According to r2SCAN, a random solid solution of (BaxCa1−x)2CuO3 (x = 0.9) (Immm) has a mean nearest neighbour distances (Ba–O) of 2.75 Å and a mean nearest neighbour distances (Ca–O) of 2.60 Å.